formula; symmetry; system; theory; remark; result
Zr4TiZn; Cmmm, no. 65; -; r2SCAN meta-GGA; -; "nearest-neighbour Zr–Ti distance 2.96 Å; nearest-neighbour Zr–Zn distance 2.96 Å"
TaNbVW; F-43m, no. 216; -; r2SCAN meta-GGA; -; "N(EF) with SOC 0.82 per eV per atom; cohesive energy with SOC 6.56 eV per atom"
Ti4TaN4; I4/m, no. 87; -; r2SCAN meta-GGA; -; "magnitude of e²qQ/h at the Ta site 1779 MHz; highest-frequency Ta NQR line 381 MHz; principal EFG component Vzz at the N site -0.79 ×10²¹ V/m²; asymmetry parameter of the electric field gradient at N 0.06; magnitude of e²qQ/h at the N site 0.390 MHz; highest-frequency N NQR line 0.299 MHz"
ScHBrCl; P-6m2, no. 187; -; r²SCAN+rVV10; -; formation energy per atom -1.71 eV per atom
BaPdGa; -; (110)-oriented film, approximately 10 Å thick, indexed in the unit cell of the ordered structure; WC; -; density of states within about 0.2 eV of the Fermi energy 0.625 states/eV per atom
Pb2(BO3)F; P63/m, no. 176; -; r2SCAN meta-GGA; -; "frequency of the strongest IR mode 1219 cm-1; intensity of the strongest IR band 1770 km/mol; total infrared intensity 5736 km/mol; highest polar LO phonon frequency 1343 cm-1"
amorphous Nb2O5; -; interstitial O; HSE06 hybrid DFT; "this method missed its lab check; a learned potential made the glass; only 3 of 6 sites gave a value"; std. dev. over sites, vertical level vs. VBM, -2 → -1 0.01 eV
TlAgFeBr4; I-4, no. 82; -; HSE06 hybrid DFT; -; highest Fe on-site moment magnitude within atom-centered spheres 3.57 μB